Simulation summary

At the r2SCAN level, Au₂AgPdLa₄ (R3̄m, no. 166) shows an unscreened Drude ħω_p of 4.56 eV, a smallest eigenvalue of the unscreened plasma frequency tensor of 4.35 eV, a position of the lowest plasmon resonance of 10.89 eV, a −ε1/ε2 at 633 nm of 0.11, a percentage of solar radiation absorbed by an opaque slab of 42 % and a fraction of daylight transmitted by a 10-nm-thick film of 33 %.
According to r2SCAN, Ir₄Nb₃Mg (P4/mmm, no. 123) has an EFG Vzz (Mg) of -0.05 ×10²¹ V/m², a Mg quadrupolar asymmetry parameter ηQ of 0.00, a Mg quadrupolar coupling constant CQ (absolute value) of 0.242 MHz and a max. NQR freq. (Mg) of 0.073 MHz.
According to r2SCAN, a randomly mixed alloy of Mo₃Si₀.₂₅Ga₀.₇₅ (Pm3̄n, no. 223) has a ΔHf of -0.22 eV/atom.
According to r2SCAN, WZrCu₆S₈ (F4̄3m, no. 216) has a wavenumber of the highest-lying longitudinal polar phonon of 431 cm⁻¹.
According to r2SCAN, Cu₃Mn (P6₃/mmc, no. 194) has an EFG Vzz (Cu) of 1.01 ×10²¹ V/m², a Cu quadrupolar asymmetry parameter ηQ of 0.48, a Cu quadrupolar coupling constant CQ (absolute value) of 5.37 MHz and a max. NQR freq. (Cu) of 2.79 MHz.
At the r2SCAN+U+rVV10 level, RbAg2MnCl6 (P-1) shows an EFG Vzz (Rb) of -3.12 ×10²¹ V/m², a Rb quadrupolar asymmetry parameter ηQ of 0.35, a Rb quadrupolar coupling constant CQ (absolute value) of 10.1 MHz, a max. NQR freq. (Rb) of 5.14 MHz, an EFG Vzz (Ag) of -2.84 ×10²¹ V/m² and an Ag quadrupolar asymmetry parameter ηQ of 0.56.
According to r2SCAN, Pd₈LaBaB₂ (P6/mmm, no. 191) has an EFG Vzz (Ba) of 11.9 ×10²¹ V/m², a Ba quadrupolar asymmetry parameter ηQ of 0.00, a Ba quadrupolar coupling constant CQ (absolute value) of 67.7 MHz, a max. NQR freq. (Ba) of 33.8 MHz, an EFG Vzz (La) of 21.6 ×10²¹ V/m² and a La quadrupolar asymmetry parameter ηQ of 0.00.
At the r2SCAN level, Lu2Ru3Si5 (P4/mnc) shows a Re(ε) at 633 nm of 14 and an ε2 at 633 nm of 18.
At the r2SCAN+rVV10 level, TlSr2YBr8 (P2/m) shows an EFG Vzz (Tl) of 8.94 ×10²¹ V/m², a Tl quadrupolar asymmetry parameter ηQ of 1, an EFG Vzz (Sr) of 2.14 ×10²¹ V/m², a Sr quadrupolar asymmetry parameter ηQ of 0.97, a Sr quadrupolar coupling constant CQ (absolute value) of 15.8 MHz and a max. NQR freq. (Sr) of 2.42 MHz.
According to r2SCAN, K2MgI2Br2 (I4/mmm) has a cell volume per atom of 35.7 Å³/atom.
At the r2SCAN level, CrAgTeO₆ (Cc, no. 9) shows an EFG Vzz (Te) of 4.87 ×10²¹ V/m² and a Te quadrupolar asymmetry parameter ηQ of 0.34.
At the r2SCAN+rVV10 shifted to the HSE06 gap level, C14H12BBrN2O2 (C2/m) shows an E_onset (direct absorption, α = 1/μm) of 3.92 eV, a calculated blueshift of the absorption onset from the bandgap of 0.27 eV, an E_onset (direct absorption, α = 10/μm) of 4.49 eV, an absorption coefficient at 589 nm from direct transitions of 0.00 per μm and an ideal PCE at 0.5 μm absorber thickness (direct transitions only) of 0.2 %.
According to r2SCAN, Ga₃InMg₄ (P4/mmm, no. 123) has an electronic DOS at the Fermi energy of 0.29 per eV per atom.
At the r2SCAN level, L12 Zn₃Mn shows a max. atomic-sphere spin moment ms of 3.56 μB. Experiment gives Zn3Mn (α) an ordered moment of 2.5 μB (for Mn, neutron diffraction).
According to r2SCAN, SnAl₂Y₂Si (Amm2, no. 38) has a 400–700 nm absorption cross section per volume of a sphere in water in the small-particle limit of 12 μm²/μm³ and a 700–1350 nm absorption cross section per volume of a sphere in water in the small-particle limit of 4.5 μm²/μm³.
According to r2SCAN, Zn2SiO4-III (Pnma) (+0.5% biaxial strain in the (010) plane) has a lowest zone-centre optic mode frequency (negative when imaginary) of 68.26 cm⁻¹, a ⟨ε∞⟩ of 2.992 and a directionally averaged long-wavelength refractive index of 1.730. In experiments on unstrained Zn2SiO4 (R-3), the refractive index is 1.72.
According to r2SCAN, Al₂AuMgLa (Imm2, no. 44) has an average net Bader charge per La atom of 1.47 e, an average net Bader charge per Mg atom of 1.49 e, an average net Bader charge per Au atom of -2.76 e and an average net Bader charge per Al atom of -0.10 e.
At the r2SCAN level, AgPd₅Mg₂ (Pbam, no. 55) shows a ΔHf of -0.44 eV/atom.
According to PET-MAD-S 1.6+D3(BJ) (machine-learned potential), GaYF₆ (Fm3̄m, no. 225) has a lowest zone-centre optic mode frequency (negative when imaginary) of -49.03 cm⁻¹.
At the r2SCANh level, KHI2 (Pmn21) shows a calculated min. direct gap of 5.09 eV, a calculated Eg^SOC of 4.79 eV, a crystal density of 3.14 g/cm³ and a formation energy with respect to competing phases of 22 meV per atom.
At the r2SCAN level, Fe₉Sc₂La (R3̄m, no. 166) shows a μ_0M_s of 1.23 T and a spin polarisation at the Fermi level of -53 %.
At the r2SCAN level, BiTi₂S (R3m, no. 160) shows a reflectance at a wavelength of 450 nm of 49 %, a reflectance at a wavelength of 550 nm of 50 %, a reflectance at a wavelength of 633 nm of 58 % and a reflectance at a wavelength of 650 nm of 59 %.
According to r2SCAN+rVV10 and r2SCAN, SnCaBa₂Te₄ (P2/m, no. 10) has a Frohlich coupling strength for holes of 2.12, a polaron binding energy Ep (holes) of 35 meV, a hole polaron effective mass of 1.0 m₀ and an effective LO phonon energy ħω_LO of 16 meV.
According to r2SCAN shifted to the HSE06 gap, AlCsAs₂O₇ (P1̄, no. 2) has a zero-frequency electronic refractive index of 1.69, a high-frequency dielectric constant ε∞ of 2.86, a refractive index n (λ = 589 nm) of 1.71, a birefringence Δn at long wavelengths of 0.030, a birefringence (λ = 589 nm) of 0.031 and an Abbe's number of 56.
According to r2SCAN, La₆AtO₁₂ (R3̄, no. 148) has a minimum astatine–oxygen bond distance d_min of 2.11 Å and a minimum lanthanum–oxygen bond distance d_min of 2.35 Å.
According to r2SCAN+rVV10, K2CuNbS4 (Fddd) has an average net Bader charge per K atom of 0.84 e, an average net Bader charge per Cu atom of 0.46 e, an average net Bader charge per Nb atom of 1.82 e and an average net Bader charge per S atom of -0.99 e.
At the r2SCAN + spin-orbit coupling level, Rb₃TeSe (P6̄, no. 174) shows a magnitude of the valence-band spin splitting of 2 meV and a conduction band spin-splitting energy of 0.00 meV.
At the r2SCAN level, BaHgSe₂O₈ (R3̄, no. 148) shows an energy above the convex hull of 27 meV per atom, an E_coh of 3.73 eV/atom, a crystal density of 5.77 g/cm³ and a DFT+SOC formation energy of -1.203 eV/atom.
According to HSE06, SiSn (F4̄3m, no. 216) (under biaxial strain of -0.75% in the (111) plane) has a calculated lowest direct band-gap energy E_dir of 1.509 eV, a harmonic average of the effective mass of holes over crystal directions of 0.138 m₀, an elastic strain energy of 1.539 meV per atom and a mean in-plane normal stress in the tension-positive convention of -1.189 GPa.
According to LDA, HfVB4 (Pmma) (2 + 2 superlattice) has a mean density of states in a window of roughly ±0.4 eV centred on EF of 0.351 states/eV per atom.
According to OFR2, a neutral In-on-Pd antisite in HfPd4In3 (I4/mmm) (32-atom cell, from the pure elements) (remark: doubtful: it includes the strain energy of another functional's geometry) has a formation energy of 2.10 eV.
At the r2SCAN+rVV10 level, the (012) surface of ScIrSe3 (Pna21) (remark: may be polar) shows a specific surface energy of 0.87 J/m².